Simulation summary

PdSe2Br6 (P-1) by rVV10 → unit cell volume (9 atoms) 275.0 Å³
Er1 K1 Te2 (R3̄m) by MACE-MPA-0 (machine-learned potential) → unit cell volume (hexagonal axes) 426.3 Å³, number of formula units Z 3
MgScCu2Ag2 (Imm2) by r2SCAN+D3(BJ)-ATM+SOC → unit cell volume 198.0 Å³, number of formula units Z 2, volume per atom 16.50 Å³
PtGe2 (Fm-3m) by PBEsol → unit cell volume (Z = 4) 215.8 Å³